Simulation summary

r2SCAN meta-GGA run on As4 Ba3 Pt4 (Immm, no. 71) finished: Im ε_inter at ħω = 0.5 eV = 36, Im ε_inter at ħω = 0.75 eV = 25, Im ε_inter at ħω = 1 eV = 23, Im ε_inter at ħω = 1.25 eV = 20, Im ε_inter at ħω = 1.5 eV = 17, Im ε_inter at ħω = 2 eV = 11
r2SCAN meta-GGA run on Cu1 Sb2 Tm1 (P4/nmm, no. 129) finished: Im ε_inter at ħω = 0.5 eV = 22, Im ε_inter at ħω = 0.75 eV = 19, Im ε_inter at ħω = 1 eV = 16, Im ε_inter at ħω = 1.25 eV = 15, Im ε_inter at ħω = 1.5 eV = 16, Im ε_inter at ħω = 2 eV = 16